{"compound": "tetragonal Ta1 Ti2 Zn1", "space_group": "No. 123", "method": "r2SCAN", "unit-cell volume (4 atoms) [Å³]": 67.16}
{"compound": "cubic Rb3Bi", "method": "PBEsol", "unit cell volume (Z = 4) [Å³]": 707.8}
{"compound": "monoclinic Al8 Ir1 Pt4 Rh1", "space_group": "No. 10", "method": "PET-OMat-S (machine-learned potential)", "unit-cell volume [Å³]": 216.2, "number of atoms in the cell": 14}
{"compound": "tetragonal Cr5 Sb4", "space_group": "No. 87", "method": "r2SCAN", "conventional cell volume (18 atoms) [Å³]": 375.1}
{"compound": "monoclinic Co2V2O7 (cobalt pyrovanadate)", "space_group": "No. 12", "method": "r²SCAN+U", "unit-cell volume (Z = 2) [Å³]": 252.3}
{"compound": "trigonal Al1 As2 Ga2 Sb1", "space_group": "No. 156", "method": "PET-MAD-S 1.6 (machine-learned potential)", "unit cell volume (6 atoms) [Å³]": 149.0, "volume per atom [Å³]": 24.83}
{"compound": "orthorhombic Au1 Co1 Sn2", "space_group": "No. 44", "method": "PET-OMat-S (machine-learned potential)", "unit cell volume [Å³]": 322.0, "number of atoms in the cell": 16}
{"compound": "chalcopyrite copper indium diselenide", "space_group": "No. 122", "method": "PBEsol", "unit cell volume (16 atoms) [Å³]": 385.1, "volume per atom [Å³]": 24.07}
{"compound": "cubic Os2 Th1", "space_group": "No. 227", "method": "r2SCAN", "volume of the unit cell (Z = 8) [Å³]": 455.5}
{"compound": "monoclinic Sb3 Te7", "space_group": "No. 5", "method": "r²SCAN+rVV10", "unit cell volume (Z = 16) [Å³]": 5248, "volume per atom [Å³]": 32.80}
{"compound": "InGaS3", "space_group": "P63/mmc", "method": "r²SCAN+D3(BJ)", "conventional cell volume (10 atoms) [Å³]": 208.8}
{"compound": "monoclinic C4 Nb5 Ti1", "space_group": "No. 12", "method": "r2SCAN", "cell volume V (Z = 2) [Å³]": 260.8}
{"compound": "cubic cadmium telluride", "method": "PBEsol+D3", "cell volume V (8 atoms) [Å³]": 262.8, "volume per atom [Å³]": 32.85}
{"compound": "cubic Ar2 F6 Fe1 Sc1", "space_group": "No. 225", "method": "r²SCAN+U", "volume of the unit cell (40 atoms) [Å³]": 534.8}
{"compound": "orthorhombic Cu5 Ni10 Pb2 V3", "space_group": "No. 38", "method": "r2SCAN", "conventional cell volume (80 atoms) [Å³]": 1044}
{"compound": "monoclinic C5H8S2", "space_group": "No. 14", "method": "r²SCAN+D4", "cell volume [Å³]": 589.8, "number of formula units Z": 4, "volume per atom [Å³]": 9.830}
{"compound": "fcc scandium", "method": "r²SCAN+rVV10", "cell volume V (4 atoms) [Å³]": 101.2}
{"compound": "trigonal Al2 As5 In4 N1", "space_group": "No. 156", "method": "PET-OMat-S (machine-learned potential)", "unit-cell volume [Å³]": 301.1, "number of formula units Z": 1, "volume per atom [Å³]": 25.09}
{"compound": "hexagonal In3 Ir2 Mg3 Ru1", "space_group": "No. 189", "method": "LDA", "unit cell volume (9 atoms) [Å³]": 151.7}
{"compound": "trigonal Hf1 Te6 Ti1 Zr1", "space_group": "No. 156", "method": "rVV10", "unit-cell volume [Å³]": 271.5, "number of formula units Z": 1, "volume per atom [Å³]": 30.17}
{"compound": "monoclinic P4 Ta3 Ti1", "space_group": "No. 5", "method": "PET-OMat-S (machine-learned potential)", "unit cell volume [Å³]": 253.2, "number of formula units Z": 2}
{"compound": "tetragonal C1 N1 Ru2 W2", "space_group": "No. 119", "method": "r2SCAN", "unit cell volume (Z = 2) [Å³]": 143.1, "volume per atom [Å³]": 11.93}
{"compound": "cubic Pd3 S4 Sr1", "space_group": "No. 223", "method": "r²SCAN+rVV10", "unit cell volume [Å³]": 302.9, "number of formula units Z": 2, "volume per atom [Å³]": 18.93}
{"compound": "Ruddlesden-Popper Ba2SnO4", "space_group": "I4/mmm", "method": "r²SCAN+SOC", "volume of the unit cell [Å³]": 230.2, "number of formula units Z": 2}